Calculated properties

## NiAs-type CrTe
MACE-MPA-0 (machine-learned potential) results
unit cell volume: 93.31 Å³
number of atoms in the cell: 4
volume per atom: 23.33 Å³

## Sn2GeSi (space group Pm)
DFT (PBEsol) results
volume of the unit cell (16 atoms): 449.6 Å³